According to OFR2, Ir$_4$Cu$_3$Al (I4/mmm) has a unit-cell volume of 206.6 Å³, a number of atoms in the cell of 16 and a volume per atom of 12.91 Å³.
According to DFT (r2SCAN), Ca$_3$Ag$_3$SbP$_2$ (P$\bar{6}$) has a unit-cell volume (9 atoms) of 194.7 Å³.
According to DFT (r2SCAN), In3GaAl4 (Pm) has a unit-cell volume of 162.2 Å³, a number of atoms in the cell of 8 and a volume per atom of 20.27 Å³.
According to DFT-PBEsol, La$_2$Pt$_2$Si$_3$Ge (Amm2) has a unit-cell volume of 312.5 Å³ and a number of formula units Z of 2.
At the PBE+D3(BJ) level, AsPI$_6$ (R3) (remark: doubtful) shows a unit-cell volume (hexagonal axes) of 845.3 Å³ and a number of formula units Z of 3.
According to rev-vdW-DF2, GeOF$_2$ (Cc) has a unit-cell volume of 191.2 Å³ and a number of formula units Z of 4.
At the DFT-PBEsol level, KLi$_2$Pb$_2$Cl$_8$ (P$\bar{1}$) shows a unit-cell volume of 377.1 Å³ and a number of atoms in the cell of 13.
At the DFT (r2SCAN) level, U$_2$Pt$_2$In (P4/mbm) shows a unit-cell volume (Z = 2) of 226.2 Å³.
At the DFT (r2SCAN) level, Ni$_2$Co$_3$O$_8$ (C2/m) shows a unit-cell volume (26 atoms) of 239.7 Å³.
At the DFT-PBEsol level, Ca$_2$NiCuSn$_4$ (Amm2) shows a unit-cell volume (16 atoms) of 366.1 Å³.
According to MACE-MPA-0 (machine-learned potential), Bi$_2$SbTe$_2$S (P$\bar{3}$m1) has a unit-cell volume of 180.7 Å³ and a number of formula units Z of 1.
At the DFT (r2SCAN) level, LaMnN$_2$ (Pmmn) shows a unit-cell volume of 107.4 Å³ and a number of formula units Z of 2.
According to DFT-PBEsol, Zr4TaC4 (I4/m) has a unit-cell volume (Z = 2) of 246.1 Å³ and a volume per atom of 13.67 Å³.
According to CHGNet 0.3.0 (machine-learned potential), calcite-type ScBO3 (R-3c) has a unit-cell volume (hexagonal axes) of 308.9 Å³ and a number of atoms in the cell of 30.
According to SevenNet-l3i5 (machine-learned potential), CuO (P4$_2$/mmc) has a unit-cell volume of 44.53 Å³ and a number of formula units Z of 2.
At the PET-OMAD-S (machine-learned potential) level, CdZnSSe (P3m1) shows a unit-cell volume of 93.86 Å³ and a number of formula units Z of 1.
At the RPBE level, face-centered cubic Au shows a unit-cell volume (4 atoms) of 75.14 Å³ and a volume per atom of 18.78 Å³.
According to AM05+SOC, Mg$_4$HfAg (P4/mmm) has a unit-cell volume of 122.3 Å³ and a number of formula units Z of 1.
According to DFT-PBE, Fe3Pd7Ga4 (R3) has a unit-cell volume (hexagonal axes, 42 atoms) of 619.9 Å³.
According to DFT (r2SCAN), NaScHf$_2$S$_6$ (C2/m) has a unit-cell volume of 479.4 Å³, a number of atoms in the cell of 20 and a volume per atom of 23.97 Å³.
According to r2SCAN+rVV10, VS$_3$ (P2$_1$/m) has a unit-cell volume of 142.5 Å³ and a number of formula units Z of 2.
According to DFT-PBEsol, KSnH (P21/m) has a unit-cell volume (6 atoms) of 159.5 Å³.
According to DFT (r2SCAN), Ba$_2$CuO$_2$Br (R$\bar{3}$m) has a unit-cell volume (hexagonal axes) of 470.2 Å³ and a number of formula units Z of 3.
According to DFT-PBE, Cd$_5$Se$_4$S (F222) has a unit-cell volume of 1161 Å³, a number of formula units Z of 4 and a volume per atom of 29.03 Å³.
At the DFT (r2SCAN) level, Mn$_4$Bi$_3$Sb (P$\bar{6}$m2) shows a unit-cell volume of 189.5 Å³ and a number of atoms in the cell of 8.
At the optB88-vdW level, Cu$_2$In (Fd$\bar{3}$m) shows a unit-cell volume (Z = 8) of 366.8 Å³ and a volume per atom of 15.28 Å³.
According to SevenNet-0 (machine-learned potential), Ga$_4$GeP$_2$Se (I$\bar{4}$2m) has a unit-cell volume of 358.6 Å³ and a number of atoms in the cell of 16.
At the rev-vdW-DF2 level, PtSeSO$_8$ (Cm) shows a unit-cell volume (Z = 2) of 306.8 Å³.
At the r2SCAN+D4 level, C$_6$H$_8$O$_2$N$_3$Cl (P2$_1$/c) shows a unit-cell volume (Z = 4) of 784.8 Å³.
According to DFT (r2SCAN), Zr$_7$Co$_4$As$_8$ (F$\bar{4}$3m) has a unit-cell volume (76 atoms) of 1471 Å³ and a volume per atom of 19.35 Å³.
According to DFT-PBEsol, ScCuAu$_3$Sn (R3m) has a unit-cell volume (hexagonal axes) of 325.4 Å³ and a number of atoms in the cell of 18.
At the DFT-PBEsol level, stannite Ag$_2$CdSnS$_4$ shows a unit-cell volume of 380.6 Å³ and a number of formula units Z of 2.